Calculated properties

r2SCAN+D3(BJ) gives InGa<sub>3</sub>Te<sub>2</sub>Se<sub>2</sub> (R3m, #160) (biaxially strained by -0.5% in the (0001) plane) an average volume per atom of 28.4 Å3/atom.
r2SCAN+U predicts that MgInCrO<sub>4</sub> (P4<sub>1</sub>22, #91) has an electron occupation of the 5s subshell per indium atom of 0.5, a VBM-referenced center of mass of the occupied In 5s partial DOS of -5.26 eV, an electron occupation of the 5p subshell per indium atom of 0.7, a VBM-referenced center of mass of the occupied In 5p partial DOS of -3.85 eV, an electron occupation of the 3d subshell per chromium atom of 4.1 and a VBM-referenced center of mass of the occupied Cr 3d partial DOS of -1.81 eV.
r2SCAN+rVV10 predicts that the (101) face of ordered Cs<sub>2</sub>Te<sub>1.5</sub>S<sub>1.5</sub> (P1, #1) has a γ<sub>surf</sub> of 0.26 J m⁻².
DFT-HSE06 gives Mn(VO)<sub>2</sub>(PO<sub>4</sub>)<sub>2</sub>·4H<sub>2</sub>O (I4/m, #87) a theoretical band gap of 3.78 eV.
DFT-r2SCAN gives the (213) surface of YNi4In6 (I-42m) (no spin) a γ<sub>surf</sub> of 1.32 J m⁻².
WC predicts that ScBiS (P4/nmm, #129) (remark: doubtful: the k-mesh, or the interpolation on it, may be too coarse) has a D(E) averaged from about 0.2 eV below to about 0.2 eV above E<sub>F</sub> of 0.123 states/eV per atom.
r2SCAN+rVV10 gives BaBiTe<sub>2</sub>F (P4/nmm, #129) a valence-band hole effective mass within the ab plane of 1.2 m_0 and a m<sub>h</sub>* along c of 14 m_0.
r2SCAN+rVV10 gives SrAu<sub>2</sub>As<sub>4</sub> (Fddd, #70) an ε′(633 nm) of 19 and an absorptive part ε<sub>2</sub> of the complex permittivity for 633 nm light of 9.7.